- InSe(0001) [P-6m2]/c-BN(110) heterojunction: r²SCAN+rVV10 with HSE06 band edges valence band offset (InSe relative to BN) 2.10 eV, conduction band offset (InSe relative to BN) -2.59 eV
- InGaSb2(100) [zincblende (110)]/La2O2Se(0001) heterojunction: r²SCAN+rVV10 with HSE06 band edges valence band offset (InGaSb2 relative to La2O2Se) 1.47 eV, conduction band offset (InGaSb2 relative to La2O2Se) -1.68 eV
- MgS(100)/rhombohedral GeTe(11-20) heterojunction: r²SCAN+rVV10 with HSE06 band edges valence band offset (MgS relative to GeTe) -1.33 eV, conduction band offset (MgS relative to GeTe) 1.80 eV
- BAs(110)/tetragonal BaTiO3(100) heterojunction, lattice match 3: r²SCAN+rVV10 with HSE06 band edges valence band offset (BAs relative to BaTiO3) 1.74 eV, conduction band offset (BAs relative to BaTiO3) 0.206 eV
- Na2S(110)/BeSe(110) heterojunction: r²SCAN+rVV10 with HSE06 band edges valence band offset (Na2S relative to BeSe) -1.04 eV, conduction band offset (Na2S relative to BeSe) -0.786 eV
- InPS4(100)/TiO2(100) [P4_2/mnm] heterojunction: r²SCAN+rVV10 with HSE06 band edges valence band offset (InPS4 relative to TiO2) 0.984 eV, conduction band offset (InPS4 relative to TiO2) 1.08 eV
- Fm-3m NiO(100) on I-42d AgAlS2(101): r²SCAN+rVV10 with HSE06 band edges valence band offset (NiO relative to AgAlS2) -0.84 eV, conduction band offset (NiO relative to AgAlS2) 0.60 eV
- CuAlTe2(001)/ZnSnSb2(100) heterojunction: r²SCAN+rVV10 (remark: not checked against measurements) valence band offset (CuAlTe2 relative to ZnSnSb2) -0.12 eV, conduction band offset (CuAlTe2 relative to ZnSnSb2) 1.39 eV